Within r²SCAN + spin-orbit coupling, holes in Y3InC (Pm-3m) (remark: The undoped crystal's own electrons and holes change the coefficient by 10 μV/K or more up to 10²⁰ per cm³ at 300 K, up to 10²⁰ at 600 K and up to 10²¹ at 900 K, and the second set's often at heavier doping and lower temperature too. Those values, of which some even have their sign reversed, hang on the overlap, and on giving electrons and holes the same relaxation time. r2SCAN can close a real gap. HSE06 gives these bands no gap) is found to have a thermopower at 900 K for a doping level of 1e+18 cm⁻³ of -22 uV/K, a thermopower at 900 K for a doping level of 1e+19 cm⁻³ of -20 uV/K, a thermopower at 900 K for a doping level of 1e+20 cm⁻³ of 3 uV/K and a thermopower at 900 K for a doping level of 1e+21 cm⁻³ of 106 uV/K. Holes in SrPd (Cmcm) was studied in r²SCAN + spin-orbit coupling (remark: The undoped crystal's own electrons and holes change the coefficient by 10 μV/K or more up to 10²¹ per cm³ at 300 K, up to 10²¹ at 600 K and up to 10²¹ at 900 K, and the second set's often at heavier doping and lower temperature too. Those values, of which some even have their sign reversed, hang on the overlap, and on giving electrons and holes the same relaxation time), where its thermopower at 900 K for a doping level of 1e+18 cm⁻³ equals -19 uV/K, its thermopower at 900 K for a doping level of 1e+19 cm⁻³ equals -18 uV/K, its thermopower at 900 K for a doping level of 1e+20 cm⁻³ equals -13 uV/K and its thermopower at 900 K for a doping level of 1e+21 cm⁻³ equals 30 uV/K. Within HSE06 + spin-orbit coupling, electrons in AgGe2BO6 (#15) is found to have a thermopower at 900 K for a doping level of 1e+18 cm⁻³ of -521 uV/K, a thermopower at 900 K for a doping level of 1e+19 cm⁻³ of -325 uV/K and a thermopower at 900 K for a doping level of 1e+20 cm⁻³ of -146 uV/K. Holes in HfAuGa (#187) was studied in r²SCAN + spin-orbit coupling (remark: The undoped crystal's own electrons and holes change the coefficient by 10 μV/K or more up to 10²¹ per cm³ at 300 K, up to 10²¹ at 600 K and up to 10²¹ at 900 K, and the second set's often at heavier doping and lower temperature too. Those values, of which some even have their sign reversed, hang on the overlap, and on giving electrons and holes the same relaxation time. HSE06 gives these bands no gap), where its thermopower at 900 K for a doping level of 1e+18 cm⁻³ equals -14 uV/K, its thermopower at 900 K for a doping level of 1e+19 cm⁻³ equals -14 uV/K, its thermopower at 900 K for a doping level of 1e+20 cm⁻³ equals -13 uV/K and its thermopower at 900 K for a doping level of 1e+21 cm⁻³ equals 2 uV/K. Within r²SCAN + spin-orbit coupling, electrons in NdZnSbO (#129) (remark: The undoped crystal's own electrons and holes change the coefficient by 10 μV/K or more up to 10¹⁹ per cm³ at 600 K and up to 10¹⁹ at 900 K, and the second set's often at heavier doping and lower temperature too. Those values hang on the gap, and on giving electrons and holes the same relaxation time. r2SCAN usually makes a gap too narrow. In the DFT code and without spin-orbit coupling, HSE06 gives these bands a gap of 0.83 eV) is found to have a thermopower at 900 K for a doping level of 1e+18 cm⁻³ of -60 uV/K, a thermopower at 900 K for a doping level of 1e+19 cm⁻³ of -140 uV/K, a thermopower at 900 K for a doping level of 1e+20 cm⁻³ of -145 uV/K and a thermopower at 900 K for a doping level of 1e+21 cm⁻³ of -91 uV/K. Holes in MgAl2Si2 (#164) was studied in r²SCAN + spin-orbit coupling (remark: The undoped crystal's own electrons and holes change the coefficient by 10 μV/K or more up to 10²¹ per cm³ at 300 K, up to 10²¹ at 600 K and up to 10²¹ at 900 K, and the second set's often at heavier doping and lower temperature too. Those values, of which some even have their sign reversed, hang on the overlap, and on giving electrons and holes the same relaxation time. r2SCAN can close a real gap. HSE06 gives these bands no gap), where its thermopower at 900 K for a doping level of 1e+18 cm⁻³ equals -39 uV/K, its thermopower at 900 K for a doping level of 1e+19 cm⁻³ equals -38 uV/K, its thermopower at 900 K for a doping level of 1e+20 cm⁻³ equals -33 uV/K and its thermopower at 900 K for a doping level of 1e+21 cm⁻³ equals 24 uV/K. Within r²SCAN + spin-orbit coupling, holes in MgZnS2 (#8) is found to have a thermopower at 900 K for a doping level of 1e+18 cm⁻³ of 781 uV/K, a thermopower at 900 K for a doping level of 1e+19 cm⁻³ of 583 uV/K, a thermopower at 900 K for a doping level of 1e+20 cm⁻³ of 386 uV/K and a thermopower at 900 K for a doping level of 1e+21 cm⁻³ of 194 uV/K. Within r²SCAN + spin-orbit coupling, holes in Sr3P6O6N8 (#147) is found to have a thermopower at 900 K for a doping level of 1e+18 cm⁻³ of 704 uV/K, a thermopower at 900 K for a doping level of 1e+19 cm⁻³ of 506 uV/K, a thermopower at 900 K for a doping level of 1e+20 cm⁻³ of 307 uV/K and a thermopower at 900 K for a doping level of 1e+21 cm⁻³ of 112 uV/K. Holes in RhPSe (P213) was studied in HSE06 + spin-orbit coupling, where its thermopower at 900 K for a doping level of 1e+18 cm⁻³ equals 715 uV/K, its thermopower at 900 K for a doping level of 1e+19 cm⁻³ equals 517 uV/K, its thermopower at 900 K for a doping level of 1e+20 cm⁻³ equals 321 uV/K and its thermopower at 900 K for a doping level of 1e+21 cm⁻³ equals 143 uV/K. Electrons in SrCaHf2O6 (Imm2) was studied in HSE06 + spin-orbit coupling, where its thermopower at 900 K for a doping level of 1e+18 cm⁻³ equals -605 uV/K, its thermopower at 900 K for a doping level of 1e+19 cm⁻³ equals -408 uV/K, its thermopower at 900 K for a doping level of 1e+20 cm⁻³ equals -220 uV/K and its thermopower at 900 K for a doping level of 1e+21 cm⁻³ equals -97 uV/K. Within r²SCAN + spin-orbit coupling, holes in Ti7Sn3O20 (#65) is found to have a thermopower at 900 K for a doping level of 1e+18 cm⁻³ of 712 uV/K, a thermopower at 900 K for a doping level of 1e+19 cm⁻³ of 513 uV/K, a thermopower at 900 K for a doping level of 1e+20 cm⁻³ of 317 uV/K and a thermopower at 900 K for a doping level of 1e+21 cm⁻³ of 138 uV/K. Within HSE06 + spin-orbit coupling, holes in Bi2OS2 (#129) is found to have a thermopower at 900 K for a doping level of 1e+18 cm⁻³ of 51 uV/K, a thermopower at 900 K for a doping level of 1e+19 cm⁻³ of 338 uV/K, a thermopower at 900 K for a doping level of 1e+20 cm⁻³ of 191 uV/K and a thermopower at 900 K for a doping level of 1e+21 cm⁻³ of 62 uV/K. Holes in ZnIr2Se4 (#227) was studied in r²SCAN + spin-orbit coupling (remark: The undoped crystal's own electrons and holes change the coefficient by 10 μV/K or more up to 10¹⁸ per cm³ at 600 K and up to 10¹⁹ at 900 K, and the second set's often at heavier doping and lower temperature too. Those values, of which some even have their sign reversed, hang on the gap, and on giving electrons and holes the same relaxation time. r2SCAN usually makes a gap too narrow. HSE06 gives these bands a gap of 1.59 eV), where its thermopower at 900 K for a doping level of 1e+18 cm⁻³ equals -244 uV/K, its thermopower at 900 K for a doping level of 1e+19 cm⁻³ equals 454 uV/K, its thermopower at 900 K for a doping level of 1e+20 cm⁻³ equals 414 uV/K and its thermopower at 900 K for a doping level of 1e+21 cm⁻³ equals 216 uV/K. Electrons in Y2ScIn3Se6 (C2/m) was studied in r²SCAN + spin-orbit coupling (remark: The undoped crystal's own electrons and holes change the coefficient by 10 μV/K or more up to 10¹⁸ per cm³ at 600 K and up to 10¹⁹ at 900 K, and the second set's often at heavier doping and lower temperature too. Those values, of which some even have their sign reversed, hang on the gap, and on giving electrons and holes the same relaxation time. r2SCAN usually makes a gap too narrow. HSE06 gives these bands a gap of 0.95 eV), where its thermopower at 900 K for a doping level of 1e+18 cm⁻³ equals 170 uV/K, its thermopower at 900 K for a doping level of 1e+19 cm⁻³ equals -381 uV/K, its thermopower at 900 K for a doping level of 1e+20 cm⁻³ equals -368 uV/K and its thermopower at 900 K for a doping level of 1e+21 cm⁻³ equals -177 uV/K. Within HSE06 + spin-orbit coupling, electrons in hexagonal GeSb2Te4 (R-3m) is found to have a thermopower at 900 K for a doping level of 1e+19 cm⁻³ of -141 uV/K, a thermopower at 900 K for a doping level of 1e+20 cm⁻³ of -204 uV/K and a thermopower at 900 K for a doping level of 1e+21 cm⁻³ of -135 uV/K. Within HSE06 + spin-orbit coupling, electrons in InGa5As4 (#160) is found to have a thermopower at 900 K for a doping level of 1e+18 cm⁻³ of -1 uV/K, a thermopower at 900 K for a doping level of 1e+19 cm⁻³ of -1 uV/K, a thermopower at 900 K for a doping level of 1e+20 cm⁻³ of -2 uV/K and a thermopower at 900 K for a doping level of 1e+21 cm⁻³ of -5 uV/K. Holes in Ba3SrNb2O9 (#164) was studied in HSE06 + spin-orbit coupling, where its thermopower at 900 K for a doping level of 1e+18 cm⁻³ equals 863 uV/K, its thermopower at 900 K for a doping level of 1e+19 cm⁻³ equals 665 uV/K, its thermopower at 900 K for a doping level of 1e+20 cm⁻³ equals 466 uV/K and its thermopower at 900 K for a doping level of 1e+21 cm⁻³ equals 268 uV/K. Within r²SCAN + spin-orbit coupling, electrons in Ba3B6O11F2 (#4) is found to have a thermopower at 900 K for a doping level of 1e+18 cm⁻³ of -596 uV/K, a thermopower at 900 K for a doping level of 1e+19 cm⁻³ of -399 uV/K, a thermopower at 900 K for a doping level of 1e+20 cm⁻³ of -210 uV/K and a thermopower at 900 K for a doping level of 1e+21 cm⁻³ of -71 uV/K. Electrons in BaGeB2Se6 (#1) was studied in r²SCAN + spin-orbit coupling, where its thermopower at 900 K for a doping level of 1e+18 cm⁻³ equals -753 uV/K, its thermopower at 900 K for a doping level of 1e+19 cm⁻³ equals -555 uV/K, its thermopower at 900 K for a doping level of 1e+20 cm⁻³ equals -356 uV/K and its thermopower at 900 K for a doping level of 1e+21 cm⁻³ equals -154 uV/K. Electrons in HgZn2Te3 (#9) was studied in r²SCAN + spin-orbit coupling, where its thermopower at 900 K for a doping level of 1e+18 cm⁻³ equals -319 uV/K, its thermopower at 900 K for a doping level of 1e+19 cm⁻³ equals -159 uV/K and its thermopower at 900 K for a doping level of 1e+20 cm⁻³ equals -115 uV/K. Holes in Mg3(BO3)(OH)3 (#176) was studied in r²SCAN + spin-orbit coupling (remark: The holes are so heavy that they may hop rather than move in bands, which the calculation assumes), where its thermopower at 900 K for a doping level of 1e+18 cm⁻³ equals 910 uV/K, its thermopower at 900 K for a doping level of 1e+19 cm⁻³ equals 712 uV/K, its thermopower at 900 K for a doping level of 1e+20 cm⁻³ equals 513 uV/K and its thermopower at 900 K for a doping level of 1e+21 cm⁻³ equals 312 uV/K. Holes in BiInS (#12) was studied in HSE06 + spin-orbit coupling, where its thermopower at 900 K for a doping level of 1e+18 cm⁻³ equals 28 uV/K, its thermopower at 900 K for a doping level of 1e+19 cm⁻³ equals 288 uV/K, its thermopower at 900 K for a doping level of 1e+20 cm⁻³ equals 213 uV/K and its thermopower at 900 K for a doping level of 1e+21 cm⁻³ equals 47 uV/K. Within HSE06 + spin-orbit coupling, holes in Ti2ReB2 (P4/mbm) is found to have a thermopower at 900 K for a doping level of 1e+18 cm⁻³ of 16 uV/K, a thermopower at 900 K for a doping level of 1e+19 cm⁻³ of 16 uV/K, a thermopower at 900 K for a doping level of 1e+20 cm⁻³ of 16 uV/K and a thermopower at 900 K for a doping level of 1e+21 cm⁻³ of 16 uV/K. Electrons in SrCu2GeSe4 (Ama2) was studied in HSE06 + spin-orbit coupling, where its thermopower at 900 K for a doping level of 1e+18 cm⁻³ equals -639 uV/K, its thermopower at 900 K for a doping level of 1e+19 cm⁻³ equals -441 uV/K, its thermopower at 900 K for a doping level of 1e+20 cm⁻³ equals -248 uV/K and its thermopower at 900 K for a doping level of 1e+21 cm⁻³ equals -79 uV/K. Electrons in orthorhombic LaYO3 was studied in r²SCAN + spin-orbit coupling, where its thermopower at 900 K for a doping level of 1e+18 cm⁻³ equals -829 uV/K, its thermopower at 900 K for a doping level of 1e+19 cm⁻³ equals -631 uV/K, its thermopower at 900 K for a doping level of 1e+20 cm⁻³ equals -433 uV/K and its thermopower at 900 K for a doping level of 1e+21 cm⁻³ equals -239 uV/K. Electrons in Ba3ThSe7 (#44) was studied in HSE06 + spin-orbit coupling, where its thermopower at 900 K for a doping level of 1e+18 cm⁻³ equals -632 uV/K, its thermopower at 900 K for a doping level of 1e+19 cm⁻³ equals -433 uV/K, its thermopower at 900 K for a doping level of 1e+20 cm⁻³ equals -236 uV/K and its thermopower at 900 K for a doping level of 1e+21 cm⁻³ equals -46 uV/K. Within r²SCAN + spin-orbit coupling, holes in Cu2MgTiSe4 (#121) (remark: The undoped crystal's own electrons and holes change the coefficient by 10 μV/K or more up to 10¹⁸ per cm³ at 600 K and up to 10¹⁹ at 900 K, and the second set's often at heavier doping and lower temperature too. Those values hang on the gap, and on giving electrons and holes the same relaxation time. r2SCAN usually makes a gap too narrow. HSE06 gives these bands a gap of 1.71 eV) is found to have a thermopower at 900 K for a doping level of 1e+18 cm⁻³ of 74 uV/K, a thermopower at 900 K for a doping level of 1e+19 cm⁻³ of 522 uV/K, a thermopower at 900 K for a doping level of 1e+20 cm⁻³ of 418 uV/K and a thermopower at 900 K for a doping level of 1e+21 cm⁻³ of 221 uV/K. Within r²SCAN + spin-orbit coupling, holes in HfTiSe4 (#10) (remark: The undoped crystal's own electrons and holes change the coefficient by 10 μV/K or more up to 10¹⁹ per cm³ at 300 K, up to 10²⁰ at 600 K and up to 10²⁰ at 900 K, and the second set's often at heavier doping and lower temperature too. Those values hang on the overlap, and on giving electrons and holes the same relaxation time. r2SCAN can close a real gap. HSE06 gives these bands a gap of 0.27 eV) is found to have a thermopower at 900 K for a doping level of 1e+18 cm⁻³ of 16 uV/K, a thermopower at 900 K for a doping level of 1e+19 cm⁻³ of 19 uV/K, a thermopower at 900 K for a doping level of 1e+20 cm⁻³ of 50 uV/K and a thermopower at 900 K for a doping level of 1e+21 cm⁻³ of 79 uV/K. Within HSE06 + spin-orbit coupling, holes in Y5ScN6 (C2/m) is found to have a thermopower at 900 K for a doping level of 1e+18 cm⁻³ of 619 uV/K, a thermopower at 900 K for a doping level of 1e+19 cm⁻³ of 474 uV/K, a thermopower at 900 K for a doping level of 1e+20 cm⁻³ of 282 uV/K and a thermopower at 900 K for a doping level of 1e+21 cm⁻³ of 125 uV/K. Electrons in BaCaSiS4 (P21/m) was studied in HSE06 + spin-orbit coupling, where its thermopower at 900 K for a doping level of 1e+18 cm⁻³ equals -612 uV/K, its thermopower at 900 K for a doping level of 1e+19 cm⁻³ equals -415 uV/K, its thermopower at 900 K for a doping level of 1e+20 cm⁻³ equals -224 uV/K and its thermopower at 900 K for a doping level of 1e+21 cm⁻³ equals -76 uV/K. Within r²SCAN + spin-orbit coupling, holes in Ba2SrMoO6 (I4/m) (remark: The holes are so heavy that they may hop rather than move in bands, which the calculation assumes) is found to have a thermopower at 900 K for a doping level of 1e+18 cm⁻³ of 882 uV/K, a thermopower at 900 K for a doping level of 1e+19 cm⁻³ of 684 uV/K, a thermopower at 900 K for a doping level of 1e+20 cm⁻³ of 486 uV/K and a thermopower at 900 K for a doping level of 1e+21 cm⁻³ of 288 uV/K. Holes in ZnInAlTe3Se (#1) was studied in HSE06 + spin-orbit coupling, where its thermopower at 900 K for a doping level of 1e+18 cm⁻³ equals 628 uV/K, its thermopower at 900 K for a doping level of 1e+19 cm⁻³ equals 432 uV/K, its thermopower at 900 K for a doping level of 1e+20 cm⁻³ equals 254 uV/K and its thermopower at 900 K for a doping level of 1e+21 cm⁻³ equals 120 uV/K.